Simulation summary

Calculations on the (0 0 1) surface plane of ordered Mg$_{0.5}$Cd$_{0.5}$SnP$_{2}$ (I$\bar{4}$) (terminated by a half layer of P, with CdSn beneath, from the bulk band edges) with DFT-HSE06 yield a CBM depth below vacuum of 4.08 eV. With DFT-HSE06, we obtain for the (10$\bar{1}$0) surface plane of thallium(I) arsenate (Tl$_{3}$AsO$_{4}$) (P6$_{3}$) (Tl-terminated, with O and Tl beneath, from the bulk band edges) a CBM depth below vacuum of 2.43 eV. Calculations on a free-standing 2D crystal of InNbO$_{3}$ with DFT-PBEsol yield a CBM depth below vacuum of 3.13 eV. With N12-SX, we obtain for a sheet of BSe (two layers, parallel, Se over B) a CBM depth below vacuum of 2.52 eV.